Compound & Space group & Functional & Result \\
\hline
SrAg7F12 & Cm & DFT-r2SCAN & Bader volume averaged over Ag sites 18.2 Å3; Bader volume averaged over Sr sites 16.5 Å3; Bader volume averaged over F sites 13.1 Å3 \\
AgGeO(AsO4) & C2/c & DFT-r2SCAN & Bader volume averaged over Ag sites 16.8 Å3; Bader volume averaged over Ge sites 6.2 Å3; Bader volume averaged over As sites 7.4 Å3; Bader volume averaged over O sites 12.4 Å3 \\